Crystal & Symmetry & Functional & Remark & Result \\
\hline
triclinic AgBi₃Ge₆O₁₈ & No. 1 & r²SCAN & - & total spin moment 0.00 μB/formula unit \\
K2CuAs & Cmcm & r2SCAN+rVV10 & - & total magnetic moment 0.00 μB per formula unit \\
tetragonal Y₃Co₂Ga & No. 123 & HSE03 & other calculations of this phase find no net moment & magnetic moment per formula unit 1.56 μB \\
orthorhombic Hf₄SiN₂ & No. 63 & r²SCAN & - & total magnetic moment 0.00 μB per formula unit \\
monoclinic Li₄Ni₃O₆ & No. 12 & r²SCAN & - & magnetic moment 0.00 μB/formula unit \\
orthorhombic ThFe₂SiC & No. 63 & r²SCAN & - & magnetic moment 0.00 μB/formula unit \\
tetragonal U₂Ir₂Tl & No. 127 & HISS & another spin order may be lower & net moment 4.11 μB/formula unit \\
L21 Pd₂TiSn & - & revPBE+D3 & - & net moment 0.00 μB/formula unit \\
hexagonal Ta₃VC₂ & No. 194 & GGA-PBEsol & another spin order may be lower & magnetic moment 1.19 μB/formula unit \\
cubic ScNiCuGa & No. 216 & GGA-PBE & - & magnetic moment 0.00 μB per formula unit \\
BaNb2O6 & Pmc21 & r2SCANh & - & net magnetic moment per formula unit 0.00 μB \\
rhombohedral Th₃N₄ & No. 166 & r²SCAN & - & net moment per formula unit 0.00 μB \\
rhombohedral NaRhSeS & No. 160 & r2SCAN+rVV10 & - & magnetic moment per formula unit 0.00 μB \\
monoclinic CaGd₂B₁₀O₁₉ & No. 5 & r²SCAN & - & magnetic moment 14.00 μB/formula unit \\
monoclinic CuNbCl₆ & No. 8 & r2SCAN+D4 & - & total spin moment per formula unit 0.00 μB \\
tetragonal Zr₂FeZn & No. 123 & HSE06 & - & magnetic moment 0.68 μB per formula unit \\
rhombohedral AmSb & No. 166 & LDA & - & magnetic moment per formula unit 0.00 μB \\
trigonal Pd₇Pt₄Cu & No. 164 & r²SCAN & - & magnetic moment per formula unit 2.93 μB \\
rhombohedral Si(SO₄)₂ & No. 148 & r2SCAN+D4 & - & magnetic moment per formula unit 0.00 μB \\
cubic Rb₂ReBr₆ & No. 225 & LDA & not the ground state & total spin moment 3.00 μB per formula unit \\
orthorhombic KMgVO₄ & No. 63 & r²SCAN & - & total spin moment 0.00 μB/formula unit \\
tetragonal Mn₂AsCl & No. 99 & TPSS & - & total magnetic moment 0.00 μB/formula unit \\
rhombohedral FeScO₃ & No. 155 & GGA-PBEsol & - & net moment per formula unit 0.00 μB \\
monoclinic KLiPbO₂ & No. 12 & HSE06+D3 & - & total spin moment 0.00 μB/formula unit \\